Task: estimate the DFT-HSE06 result for a calcium-site vacancy (VCa) in titanite-type CaGe₂O₅ (C2/c).
Answer: (2+/+) charge transition level above the VBM 0.23 eV, (2+/+) charge transition level below the CBM 4.40 eV, (−/2−) charge transition level above the VBM 1.59 eV and (−/2−) charge transition level below the CBM 3.04 eV

Task: estimate the DFT-r2SCAN result for PtSiSb (Pbca).
Answer: lattice thermal conductivity along the most conductive direction at 300 K (BTE, r2SCAN) 19.88 W/mK

Task: estimate the r2SCAN+rVV10 result for the (11-20) surface of Sc7CBr12 (R3) (ending in Br over Br and Br, from the bulk band edges).
Answer: surface ionization potential 4.1 eV

Q: What does DFT-HSE06 give for KNdTe₂ (R3̄m) (remark: 4f levels left out)?
A: The calculated direct gap E_g^dir is 2.75 eV.

Q: What does mBEEF give for CdAl₄SbAs₃Se (Pm) (+1.5% biaxial strain in the (100) plane)?
A: The calculated minimum direct energy gap is 1.380 eV.

Task: estimate the r2SCAN+U result for Ra4NiRe2O12 (R-3m).
Answer: E_hull 0.0 meV per atom, crystal density 9.20 g/cm³ and E_form (SOC) -2.467 eV atom⁻¹

Q: What does r2SCAN+rVV10 give for Y₃Au₃Bi₄ (I4̄3d)?
A: The mean phonon frequency ⟨ω⟩ for Y atoms is 113 1/cm, the mean phonon frequency ⟨ω⟩ for Au atoms is 86 1/cm and the mean phonon frequency ⟨ω⟩ for Bi atoms is 90 1/cm.

Task: estimate the DFT-PBEsol result for an indium-for-silicon substitution (InSi) (10-fold site) in Ta₅Si₃ (Fmmm) (1 in 12).
Answer: DOS within ~0.4 eV of E_F 0.344 states/eV per atom